Computed values

Mo₄MnGaSe₈ (space group F-43m, cubic)
functional: PBEsol
remark: another spin order may be lower
magnetic moment per formula unit: 4.01 μB

Co13Pt3 (space group R3m)
functional: r²SCAN
magnetic moment per formula unit: 25.68 μB

Ti₂ON₂ (space group P1, triclinic)
functional: r²SCAN
magnetic moment per formula unit: 0.00 μB

RuIr2ZnGa2SnGe (space group Pnn2)
functional: r²SCAN
magnetic moment per formula unit: 0.00 μB

Zr₃BeB₅ (space group Cmcm, orthorhombic)
functional: r²SCAN
magnetic moment per formula unit: 0.00 μB

Sr3CuO2(O2)2 (space group P21/c)
functional: r2SCAN+U
magnetic moment per formula unit: 0.00 μB

Ba₃WN₄ (space group Pbca, orthorhombic)
functional: HSEsol
magnetic moment per formula unit: 0.00 μB

Na2OsF7 (space group C2/m)
functional: r²SCAN
magnetic moment per formula unit: 0.00 μB

NbMnPt₂ (space group I4/mmm, tetragonal)
functional: LDA
remark: not the ground state
magnetic moment per formula unit: 2.66 μB

SrCdRuO₄ (space group I4mm, tetragonal)
functional: PBE
remark: doubtful
magnetic moment per formula unit: 0.24 μB

SiB2O5 (space group P21)
functional: HSE06
magnetic moment per formula unit: 0.00 μB

BeIn₂Te₄ (space group I-4, tetragonal)
functional: r2SCAN+rVV10
magnetic moment per formula unit: 0.00 μB

Rb₂AgRhI₆ (space group P-3m1, trigonal)
functional: PBEsol
magnetic moment per formula unit: 0.00 μB

MnCo₂Al₄ (space group R-3m, rhombohedral)
functional: PBEsol
remark: other calculations of this phase find no net moment
magnetic moment per formula unit: 3.05 μB

PbAl₂Te₄ (space group P4/nbm, tetragonal)
functional: r2SCAN+rVV10
magnetic moment per formula unit: 0.00 μB

ZrMoO₄ (space group I4₁/amd, tetragonal)
functional: HISS
magnetic moment per formula unit: 2.00 μB

orthorhombic holmium orthoferrite
functional: HSE06+D3
remark: in its own antiferromagnetic order; 4f moments left out
magnetic moment per formula unit: 0.00 μB

MnIrSi (space group Pnma, orthorhombic)
functional: PBE
magnetic moment per formula unit: 0.00 μB

MgPb2As2 (space group R-3m)
functional: r2SCAN+rVV10
magnetic moment per formula unit: 0.00 μB

Ba₂Mg₃PtZn₄ (space group Pmm2, orthorhombic)
functional: r²SCAN
magnetic moment per formula unit: 0.00 μB

Bi2MnSnS6 (space group Pmn21)
functional: r2SCAN+rVV10
magnetic moment per formula unit: 0.00 μB

LiCa₂NpO₆ (space group P2₁/c, monoclinic)
functional: r²SCAN
magnetic moment per formula unit: 0.00 μB

Ti₂₀Se₁₉ (space group P1, triclinic)
functional: r²SCAN
magnetic moment per formula unit: 1.50 μB

ErTaC₂ (space group R-3m, rhombohedral)
functional: PBE+U
remark: other calculations of this phase find no net moment
magnetic moment per formula unit: 2.99 μB